Calculated properties

crystal, space group, case, theory, remark, result, observed
chalcopyrite LiGaTe2, #122, at 2 GPa, optB88-vdW, -, hole mass (harmonic mean over directions) 0.313 m_e, -
Ca3NSb, Pm-3m, -3% biaxial strain in the (111) plane, r2SCAN meta-GGA, -, "hole mass (harmonic mean over directions) 0.196 m_e; energy relative to the unstrained cell 20.12 meV/atom; mean in-plane stress, positive in tension -5.005 GPa", -
ordered AlAs0.25Sb0.75, #8, ε_biax = +1.5% in the (010) plane, DFT (PBE), -, "hole mass (harmonic mean over directions) 0.159 m_e; energy relative to the unstrained cell 4.529 meV/atom; mean in-plane stress, positive in tension 1.645 GPa", -
cubic SrF2, #225, -, DFT (PBE), doubtful, hole mass (harmonic mean over directions) 2.311 m_e, -
rubidium potassium silver oxide Rb3K3Ag2O2, #115, -, PBE+U, doubtful: the gap is so narrow that the bands may be inverted, hole mass (harmonic mean over directions) 1.144 m_e, -
ZrSiC2, #156, -, LDA (VWN), -, hole mass (harmonic mean over directions) 0.357 m_e, -
rocksalt SrO, #225, "(001)-plane biaxial strain: +2.25%, cell clamped out of plane", DFT-LDA, -, "hole mass (harmonic mean over directions) 0.809 m_e; energy relative to the unstrained cell 11.88 meV/atom; mean in-plane stress, positive in tension 5.045 GPa", -
zincblende GaAs, -, -, mBJ, -, hole mass (harmonic mean over directions) 0.175 m_e, hole mass 0.51 m_e (300 K)
Mg3ZnF8, Immm, -, PBE+D3(BJ), doubtful, hole mass (harmonic mean over directions) 2.097 m_e, -
ordered Ge0.25Si0.75, #156, ε_biax = +1.6% in the (0001) plane, AM05, -, "hole mass (harmonic mean over directions) 0.186 m_e; energy relative to the unstrained cell 6.837 meV/atom; mean in-plane stress, positive in tension 3.221 GPa", -
GaBNP, #156, ε_biax = -1.5% in the (0001) plane, revPBE, -, hole mass (harmonic mean over directions) 0.397 m_e, -
rock-salt SrS, Fm-3m, +0.75% biaxial strain in the (001) plane, PBE+D3(BJ), -, "hole mass (harmonic mean over directions) 0.537 m_e; energy relative to the unstrained cell 0.963 meV/atom; mean in-plane stress, positive in tension 0.974 GPa", -
rocksalt SrSe, -, -0.75% [001] uniaxial strain, optB86b-vdW, -, "hole mass (harmonic mean over directions) 0.418 m_e; energy relative to the unstrained cell 0.616 meV/atom; uniaxial stress, positive in tension -0.823 GPa", -
zincblende Si0.5Ge0.5, -, at 1.5 GPa, GFN1-xTB (tight binding), -, hole mass (harmonic mean over directions) 0.214 m_e, -
KYTe2, R-3m, -, LAK, -, hole mass (harmonic mean over directions) 0.397 m_e, -
zincblende BN, -, -1.2% [110] uniaxial strain, non-SCC DFTB (tight binding), -, "hole mass (harmonic mean over directions) 0.634 m_e; energy relative to the unstrained cell 1.966 meV/atom; uniaxial stress, positive in tension -8.436 GPa", -
potassium copper bismuth bromide K2CuBiBr6, #225, -, DFT (PBE), -, hole mass (harmonic mean over directions) 0.415 m_e, -
Rb3KF4, Pm-3m, -, rSCAN, doubtful, hole mass (harmonic mean over directions) 2.607 m_e, -
ZnSiN2, P3m1, -1% biaxial strain in the (0001) plane, PBE+D3(BJ), -, "hole mass (harmonic mean over directions) 0.729 m_e; energy relative to the unstrained cell 2.622 meV/atom; mean in-plane stress, positive in tension -4.028 GPa", -
ordered Ga0.5Al0.5N, #160, "(0001)-plane biaxial strain: +1.6%, cell clamped out of plane", DFT (PBEsol), -, "hole mass (harmonic mean over directions) 0.466 m_e; energy relative to the unstrained cell 8.073 meV/atom; mean in-plane stress, positive in tension 7.487 GPa", -
BaSrZrTiO6, #131, -, DFT (PBEsol), doubtful, hole mass (harmonic mean over directions) 1.201 m_e, -
HfSiC2, P3m1, -1.6% biaxial strain in the (0001) plane, optB88-vdW, -, "hole mass (harmonic mean over directions) 0.511 m_e; energy relative to the unstrained cell 5.783 meV/atom; mean in-plane stress, positive in tension -4.476 GPa", -
CdCl2-type CdBr2, -, +4.5% [11-20] uniaxial strain, r2SCAN+D3(BJ), doubtful, hole mass (harmonic mean over directions) 1.290 m_e, -
yttrium aluminum nitride YAlN2, #156, ε_biax = +3% in the (0001) plane, DFT-LDA, doubtful, hole mass (harmonic mean over directions) 1.740 m_e, -
ordered Sn0.5Si0.5O2, #109, -, DFT (PBEsol), -, hole mass (harmonic mean over directions) 1.369 m_e; shear modulus (Hill average) 94.95 GPa; Young's modulus (Hill average) 248.4 GPa; highest zone-centre vibration of the computed cell 854.9 cm⁻¹; Poisson's ratio (Hill average) 0.308; longitudinal speed of sound in a polycrystal 7.677 km/s, -
ordered Ge0.5Si0.5O2, #216, -, PW91, doubtful, hole mass (harmonic mean over directions) 1.964 m_e, -
rocksalt PbSe, -, +3% [001] uniaxial strain, DFT (PBEsol), doubtful: the gap is so narrow that the bands may be inverted, hole mass (harmonic mean over directions) 0.099 m_e, "unstrained PbSe (halite, Fm-3m): hole mass 0.34 m_e"
B2AsSb, R3m, -1.5% uniaxial strain along [0001], PBE+D3, -, hole mass (harmonic mean over directions) 0.224 m_e, -
ferroelectric LiNbO3, #161, -, GLLB-SC, doubtful, hole mass (harmonic mean over directions) 2.382 m_e, -
Ge2Sb2Se2Te3, #8, -, DFT (PBEsol), doubtful: the gap is so narrow that the bands may be inverted, hole mass (harmonic mean over directions) 0.286 m_e, -
cubic CdTe, -, ε_biax = +0.5% in the (001) plane, WC, -, hole mass (harmonic mean over directions) 0.127 m_e, "unstrained CdTe (zincblende, F-43m): hole mass 0.66 m_e"
Na3As-type Li3P, -, -, DFT (PBE), -, hole mass (harmonic mean over directions) 0.648 m_e, -